Within r²SCAN+rVV10, monoclinic C₂H₆N₄S (C2/c, monoclinic) is found to have an energy separation ΔE to the next valence band of 0.00 eV.
Within r²SCAN+rVV10, rhombohedral Ca₃MgBr₈ (R3̄m, rhombohedral) is found to have an energy separation ΔE to the next valence band of 0.25 eV.
Within r²SCAN+rVV10, orthorhombic Na₂AgBr₃ (Immm, orthorhombic) is found to have an energy separation ΔE to the next valence band of 0.23 eV.
C2H3ClCu2N4S (C2/c) was studied in r²SCAN+rVV10, where its energy separation ΔE to the next valence band equals 0.00 eV.
Within r2SCAN, Rb2SrV4O12 (P4/nbm) is found to have an energy separation ΔE to the next valence band of 0.00 eV.
RaMgF4 (Cmc21) was studied in r2SCAN, where its energy separation ΔE to the next valence band equals 0.00 eV.
orthorhombic LaLuS₃ (Cmcm, orthorhombic) was studied in r2SCAN, where its energy separation ΔE to the next valence band equals 0.24 eV.
Within r²SCAN+rVV10, tetragonal Ba₄Bi₂O (I4mm, tetragonal) is found to have an energy separation ΔE to the next valence band of 0.00 eV.
Within r²SCAN+rVV10, orthorhombic Sr₂ScGaTe₅ (Cmc2₁, orthorhombic) is found to have an energy separation ΔE to the next valence band of 0.00 eV.
orthorhombic Rb₅ScO₄ (Pmmn, orthorhombic) was studied in r2SCAN, where its energy separation ΔE to the next valence band equals 0.00 eV.
Within r²SCAN+rVV10, orthorhombic ScAlSe₃ (Pnma, orthorhombic) is found to have an energy separation ΔE to the next valence band of 0.00 eV.
Within r2SCAN, hexagonal CsBa(CO₃)F (P6̄m2, hexagonal) is found to have an energy separation ΔE to the next valence band of 1.01 eV.
Within r²SCAN+rVV10, orthorhombic CuScSnTe₃ (Cmcm, orthorhombic) is found to have an energy separation ΔE to the next valence band of 0.16 eV.
Within r2SCAN, rhombohedral Na₄GaIr₃S₈ (R3̄m, rhombohedral) is found to have an energy separation ΔE to the next valence band of 0.16 eV.
Within r²SCAN+rVV10, cubic Ca₃LaBi₃ (P2₁3, cubic) is found to have an energy separation ΔE to the next valence band of 0.00 eV.
Within r²SCAN+rVV10, triclinic C₂₄H₃₂N₁₀O₁₀Zn (P1̄, triclinic) is found to have an energy separation ΔE to the next valence band of 0.03 eV.
Within r2SCAN, monoclinic ScIn₂F₅ (C2/c, monoclinic) is found to have an energy separation ΔE to the next valence band of 0.12 eV.
Na3POS3 (Cmc21) was studied in r2SCAN, where its energy separation ΔE to the next valence band equals 0.00 eV.
Within r²SCAN+rVV10, monoclinic C₉H₁₃NO₆ (P2₁, monoclinic) is found to have an energy separation ΔE to the next valence band of 0.00 eV.
Within r2SCAN, tetragonal Ag₂BeGeSe₄ (I4̄, tetragonal) is found to have an energy separation ΔE to the next valence band of 0.23 eV.
trigonal Bi₂In₄S₉ (P3̄c1, trigonal) was studied in r2SCAN, where its energy separation ΔE to the next valence band equals 0.00 eV.
Within r²SCAN+rVV10, rhombohedral Na₂AgBiBr₆ (R3, rhombohedral) is found to have an energy separation ΔE to the next valence band of 0.30 eV.
triclinic C₁₁H₁₂N₂O₂ (P1̄, triclinic) was studied in r²SCAN+rVV10, where its energy separation ΔE to the next valence band equals 0.00 eV.
Within r²SCAN+rVV10, tetragonal Ba₂TeSe₂ (I4/mmm, tetragonal) is found to have an energy separation ΔE to the next valence band of 0.00 eV.
Within r²SCAN+rVV10, monoclinic Rb₃NaAu₂P₂ (Pm, monoclinic) is found to have an energy separation ΔE to the next valence band of 0.54 eV.
Within r2SCAN, orthorhombic CsRbAu₂ (Amm2, orthorhombic) is found to have an energy separation ΔE to the next valence band of 2.39 eV.
orthorhombic lanthanum(III) phosphate (Pnma, orthorhombic) was studied in r2SCAN, where its energy separation ΔE to the next valence band equals 0.00 eV.
trigonal SrRhNpO₆ (P3̄1c, trigonal) was studied in r2SCAN, where its energy separation ΔE to the next valence band equals 0.00 eV.
orthorhombic Sr₂SnSe₃ (Immm, orthorhombic) was studied in r²SCAN+rVV10, where its energy separation ΔE to the next valence band equals 1.26 eV.
orthorhombic Dy₃O₄Br (Cmcm, orthorhombic) was studied in r2SCAN, where its energy separation ΔE to the next valence band equals 0.00 eV.
Within r²SCAN+rVV10, C16H13BrN4O4S (P-1) is found to have an energy separation ΔE to the next valence band of 0.02 eV.
Within r2SCAN, orthorhombic lanthanum tungsten nitride (Pmc2₁, orthorhombic) is found to have an energy separation ΔE to the next valence band of 0.27 eV.